DFT results

Cd4Se3S (space group Pmn21), Cd vacancy, site 2a at 0 0.16 0 by r2SCAN+rVV10 with HSE06 band edges (remark: further charges may be stable) -> number of unpaired electrons (q = +2) 0.00, number of unpaired electrons (q = -1) 1, number of unpaired electrons (q = -2) 0.00
cubic ordered Ga$_{0.25}$Al$_{0.75}$N (space group P$\bar{4}$3m, No. 215), antisite N on the Al sublattice by r2SCAN with HSE06 band edges -> number of unpaired electrons (q = +2) 0.00, number of unpaired electrons (q = +1) 1, number of unpaired electrons (q = 0) 0.00, number of unpaired electrons (q = -1) 1, number of unpaired electrons (q = -2) 0.00
MgAl2Se4 (space group R-3m), Be on Al's site by r2SCAN+rVV10 with HSE06 band edges (remark: further charges may be stable) -> number of unpaired electrons (q = 0) 1, number of unpaired electrons (q = -1) 0.00
tetragonal AgInGeTe$_4$ (space group I$\bar{4}$, No. 82), vacant Ge site by r2SCAN+rVV10 with HSE06 band edges (remark: further charges may be stable) -> number of unpaired electrons (q = +2) 0.00, number of unpaired electrons (q = 0) 0.00, number of unpaired electrons (q = -1) 1, number of unpaired electrons (q = -3) 1
triclinic CaHfTi$_2$O$_7$ (space group P$\bar{1}$, No. 2), vacant O site, site 2i at 0.07 0.22 0.79 by r2SCAN with HSE06 band edges (remark: further charges may be stable) -> number of unpaired electrons (q = +2) 0.00, number of unpaired electrons (q = +1) 1, number of unpaired electrons (q = 0) 0.00
Mg2PN3 (space group Cmc21), interstitial Cu by r2SCAN with HSE06 band edges -> number of unpaired electrons (q = +2) 1, number of unpaired electrons (q = +1) 0.00, number of unpaired electrons (q = 0) 1, number of unpaired electrons (q = -1) 0.00
monoclinic zinc tungstate, substitutional Li impurity at the Zn site by r2SCAN with HSE06 band edges -> number of unpaired electrons (q = +1) 0.00, number of unpaired electrons (q = 0) 1, number of unpaired electrons (q = -1) 0.00
orthorhombic calcium zirconate (space group Pnma, No. 62), substitutional Nb impurity at the Zr site by r2SCAN with HSE06 band edges (remark: further charges may be stable) -> number of unpaired electrons (q = +1) 0.00, number of unpaired electrons (q = 0) 1, number of unpaired electrons (q = -1) 2, number of unpaired electrons (q = -2) 3
tetragonal ordered Mg$_{0.2}$Cd$_{0.8}$S (space group I$\bar{4}$, No. 82), S self-interstitial by r2SCAN+rVV10 with HSE06 band edges -> number of unpaired electrons (q = +2) 0.00, number of unpaired electrons (q = +1) 1, number of unpaired electrons (q = 0) 0.00
cubic cesium hexachlorogermanate (space group Fm$\bar{3}$m, No. 225), substitutional As impurity at the Ge site by r2SCAN+rVV10 with HSE06 band edges -> number of unpaired electrons (q = +1) 0.00, number of unpaired electrons (q = 0) 1, number of unpaired electrons (q = -1) 0.00
monoclinic Y(CN$_2$)F (space group P2$_1$/m, No. 11), Y self-interstitial by r2SCAN with HSE06 band edges -> number of unpaired electrons (q = +3) 0.00, number of unpaired electrons (q = +1) 0.00, number of unpaired electrons (q = 0) 1, number of unpaired electrons (q = -1) 0.00, number of unpaired electrons (q = -3) 0.00
Ag2HgGeS4 (space group Pc), N on S's site, site 2a at 0.61 0.12 0.99 by r2SCAN with HSE06 band edges (remark: further charges may be stable) -> number of unpaired electrons (q = +2) 1, number of unpaired electrons (q = -1) 0.00
cubic NaBa$_4$Sb$_3$O$_{12}$ (space group Im$\bar{3}$m, No. 229), substitutional F impurity at the O site, site 12e at 0.27 0 0 by r2SCAN with HSE06 band edges -> number of unpaired electrons (q = +1) 0.00, number of unpaired electrons (q = 0) 1, number of unpaired electrons (q = -1) 0.00
LiNb6Cl19 (space group Pmma), O on Cl's site, site 4j at 0.05 0.5 0.34 by r2SCAN+rVV10 with HSE06 band edges -> number of unpaired electrons (q = +1) 0.00, number of unpaired electrons (q = 0) 1, number of unpaired electrons (q = -1) 0.00
cubic Ru$_2$HfSi (space group Fm$\bar{3}$m, No. 225), interstitial H atom by r2SCAN with HSE06 band edges -> number of unpaired electrons (q = +1) 0.00, number of unpaired electrons (q = 0) 1
trigonal Cu$_2$ScInO$_4$ (space group P$\bar{3}$m1, No. 164), vacant Cu site by r2SCAN with HSE06 band edges -> number of unpaired electrons (q = 0) 1, number of unpaired electrons (q = -1) 0.00